{"compound": "K2H2P2O6·2H2O", "space_group": "P21/c", "method": "HSE06 hybrid DFT", "calculated minimum direct band gap [eV]": 6.84, "calculated band gap with SOC [eV]": 6.83}